Calculated properties

Crystal, Symmetry, Theory, Remark, Result
ordered Hf0.25Zr0.75O2, P-4m2, DFT (PBE), -, cell volume V (12 atoms) 137.6 Å³
CaLaPdZn, F-43m, DFT (PBEsol), -, cell volume V 372.1 Å³; number of atoms in the cell 16; volume per atom 23.26 Å³
Hg4LaZn, Pmma, DFT (PBEsol), -, cell volume V 273.9 Å³; number of formula units Z 2; volume per atom 22.82 Å³
S, P3121, DFT-LDA, doubtful: it relaxed to a cell whose proportions differ from the given one's by over 8%, cell volume V (3 atoms) 62.23 Å³; volume per atom 20.74 Å³
HfSn3S3Se5, P3m1, DFT-LDA, -, cell volume V 280.5 Å³; number of atoms in the cell 12
CaTi3S6, P-31m, r2SCAN meta-GGA, -, cell volume V 211.3 Å³; number of formula units Z 1
Ir2ZnAl, Pm-3m, GAM, -, cell volume V 219.7 Å³; number of atoms in the cell 16; volume per atom 13.73 Å³
SiGe, Pmma, GFN1-xTB (tight binding), -, cell volume V 92.41 Å³; number of atoms in the cell 4; volume per atom 23.10 Å³
B2 FeRh, Pm-3m, DFT (PBEsol), -, cell volume V (2 atoms) 25.62 Å³
MgNi3PdAg4, Imm2, r2SCAN meta-GGA, -, cell volume V 264.8 Å³; number of atoms in the cell 18
CaMg2As2O8, R-3, SevenNet-0 (machine-learned potential), -, "cell volume V (hexagonal axes, 39 atoms) 474.7 Å³"
Sc3RuCoGa4, P-6, r2SCAN meta-GGA, -, cell volume V (9 atoms) 147.0 Å³
NiWO4, P2/c, DFT (PBEsol), not the ground state, cell volume V (12 atoms) 124.7 Å³
SnMgO2, P4mm, PET-OMAD-S+D3(BJ) (machine-learned potential), -, cell volume V 62.79 Å³; number of atoms in the cell 4
TaPt2Se5Te, Cm, HSE06+D3(BJ), -, cell volume V (18 atoms) 375.3 Å³
La4In2O, I4/mmm, MACE-MPA-0 (machine-learned potential), -, cell volume V (14 atoms) 412.8 Å³
FeNi3, P4/mmm, PET-OMat-S (machine-learned potential), not the ground state, cell volume V 44.03 Å³; number of atoms in the cell 4
UMoC, R-3m, r2SCAN meta-GGA, -, "cell volume V (hexagonal axes, Z = 6) 260.8 Å³"
LuCu2Si2, I4/mmm, DFT (PBEsol), -, cell volume V (10 atoms) 147.6 Å³
Ba2BiNbO6, Pmm2, SevenNet-l3i5 (machine-learned potential), -, cell volume V (Z = 1) 183.7 Å³; volume per atom 18.37 Å³
U2In3Sn3, Pmmm, r2SCAN meta-GGA, -, cell volume V 202.1 Å³; number of formula units Z 1
Al2B2N3Sb, Cm, DFT (PBEsol), -, cell volume V (16 atoms) 217.2 Å³; volume per atom 13.57 Å³
V3NiH8, Pm-3m, r2SCAN meta-GGA, -, cell volume V 76.68 Å³; number of atoms in the cell 12
K2NiF4-type Ba2PbO4, -, r2SCAN+rVV10, -, cell volume V (Z = 2) 246.1 Å³